Calculated properties

r²SCAN gives SrPd₂SnAs (strontium palladium tin arsenide) in P4/nmm a N(EF) including spin-orbit coupling of 0.47 per eV per atom.
r2SCAN+rVV10 gives LiTlMgBr₄ (lithium thallium magnesium bromide) in P2₁/m an average volume per atom of 29 Å^3/atom.